First-principles data

According to PET-OMat-S (machine-learned potential), Ta3Nb2C5 [#71] has a conventional cell volume of 226.2 Å³ and a number of atoms in the cell of 20.